Simulation summary

- Sn₃Mn₄Ca₄Ge (space group I4mm, #107): HSEsol (remark: not the ground state) M_tot 19.06 μB per formula unit
- RuCaBa₂Sb₃ (space group P1, #1): r2SCAN meta-GGA magnetic moment 0.00 μB/formula unit